According to r2SCAN+rVV10, a film of cubic NiAl (110) on orthorhombic Ba3P4 (010) has a shortest interatomic distance across the interface of 2.24 Å and an interface dipole potential step ΔV of 1.99 eV.
According to r2SCAN+U+rVV10, NaNi2CoO6 [Cm] has a bulk modulus of 83 GPa.
At the DFT (r2SCAN) level, HgSiN2 [I-42d] shows a bulk modulus of 189 GPa.
According to DFT (r2SCAN), GaP3O9 [P2_1/c] has a hole eff. mass (4° from c) of 5.4 mₑ, a m*h,b of 7.9 mₑ and a hole eff. mass (4° from bc-plane normal) of 18 mₑ.
According to DFT (r2SCAN), Mg2InVN4 [Pmn2_1] has a formation energy relative to the convex hull of 10 meV atom⁻¹, a crystal binding energy relative to isolated atoms of 4.59 eV per atom and a mass density of 4.38 g/cm³.
According to DFT (r2SCAN), Sr2Rh3ZnSb4 [P-4m2] has a Sr 4d contribution to N(EF) in states per eV per Sr atom of 0.30, a Rh 4d contribution to N(EF) in states per eV per Rh atom of 0.61, a Zn 3d contribution to N(EF) in states per eV per Zn atom of 0.010, a Sb 5s contribution to N(EF) in states per eV per Sb atom of 0.057 and a Sb 5p contribution to N(EF) in states per eV per Sb atom of 0.35.
According to hybrid DFT (HSE06), electron carriers in SmAlGe [I4_1md] has a Seebeck coefficient (1e+18 cm⁻³ doping, 300 K) of -2 uV/K, a Seebeck coefficient (1e+19 cm⁻³ doping, 300 K) of -7 uV/K, a Seebeck coefficient (1e+20 cm⁻³ doping, 300 K) of -38 uV/K and a Seebeck coefficient (1e+21 cm⁻³ doping, 300 K) of -55 uV/K.
At the DFT (r2SCAN) level, ordered Sr0.5Ca0.5Pd5 [Pmmm] shows a real relative permittivity (n² − k²) at 633 nm of -10 and an imaginary part of the dielectric function at 633 nm of 18.
According to hybrid DFT (HSE06), zirconium incorporated on the gallium sublattice complexed with germanium incorporated on the gallium sublattice in beta-Ga2O3 [C2/m] has a binding energy for (Ge_Ga-Zr_Ga)•• from Ge_Ga• + Zr_Ga• (positive = bound) of -0.32 eV.
At the r2SCAN+rVV10 level, MoW3S4Se4 [P1] shows a volume per atom of 19.4 Å^3/atom.
According to rev-vdW-DF2, TiTaCu2 [P-6m2] (remark: doubtful: it includes the strain energy of another functional's geometry) has an enthalpy of formation of 0.19 eV per atom.
At the DFT (r2SCAN) level, amorphous Co58Si18B16Zr8 (remark: a learned potential made the glass) shows a ρ of 7.38 g/cm³.
According to r2SCAN with HSE06 band edges, Si on B's site in YBO2Se [Cmc21] (in the growth that favours it most) has a defect formation energy at the valence band maximum (q = +1) of 1.09 eV, a defect formation energy at the valence band maximum (q = 0) of 2.52 eV and a defect formation energy at the valence band maximum (q = -1) of 4.16 eV.
At the r2SCAN+U level, CaLaFeWO6 [P1] shows a mass density of 6.84 g/cm³ and an energy relative to the most stable decomposition products of 51 meV atom⁻¹.
At the DFT (r2SCAN) level, Cu2InVS4 [Ama2] shows a formation energy relative to the convex hull of 113 meV atom⁻¹, a crystal binding energy relative to isolated atoms of 4.01 eV per atom and a mass density of 3.89 g/cm³.
At the r2SCAN+rVV10 with HSE06 band edges level, oxygen incorporated on the arsenic sublattice in Ga5As3Se3 [Pmm2] (site 1c at 0.5 0 0.25) shows a (+1/-1) level relative to the valence band maximum of 0.62 eV and a (+1/-1) level's depth below the conduction band minimum of 0.85 eV.
According to DFT (PBEsol), CdHgZn3S5 [Imm2] has a conduction-band effective mass of 0.12 mₑ.
At the DFT (r2SCAN) level, PdTiF6 [R-3] (at 300 K) shows a 50% quantile of the κL-weighted phonon frequency distribution of 48 cm^-1 and a 90% quantile of the κL-weighted phonon frequency distribution of 124 cm^-1.
According to MACE-MPA-0 (machine-learned potential), V4GaGe [P4/mmm] has an enthalpy of formation of -0.24 eV per atom.
At the PET-OMat-S (machine-learned potential) level, Hf3TiGa4Sb4 [I4mm] shows a volume per atom of 21.1 Å^3/atom.
According to DFT (r2SCAN), Co5InAl4 [P4/mmm] has a bulk modulus of 159 GPa.
At the r2SCAN with spin–orbit coupling level, PdBr2 [C2/c] (remark: The undoped crystal's own electrons and holes change the coefficient by 10 μV/K or more up to 10¹⁸ per cm³ at 600 K and up to 10¹⁹ at 900 K, and the second set's often at heavier doping and lower temperature too. Those values, of which some even have their sign reversed, hang on the gap, and on giving electrons and holes the same relaxation time. r2SCAN usually makes a gap too narrow. HSE06 gives these bands a gap of 1.84 eV) shows an undoped electrical conductivity over relaxation time at 600 K of 0.0056 ×10¹⁸ per Ω m s and an undoped electrical conductivity over relaxation time at 900 K of 0.13 ×10¹⁸ per Ω m s.
At the DFT (r2SCAN) level, Sc4CS [Imma] shows a volume per atom of 19.4 Å^3/atom.
According to r2SCAN with hybrid band edges, amorphous Hf0.6Si0.4O2 on GaAs (remark: a learned potential made the glass; this method failed its lab check) has a conduction band offset (barrier for electrons) of 2.735 eV and a valence band offset (barrier for holes) of 3.408 eV.